First-principles data

SrAg2GeP (space group I4mm) by MACE-MPA-0 (machine-learned potential) → elastic constant C44 33.67 GPa, ν (Hill average) 0.288, polycrystalline P-wave velocity 3.940 km s⁻¹, S-wave velocity of the polycrystalline material 2.149 km s⁻¹, elastic-constant Debye temperature T_D 258.0 K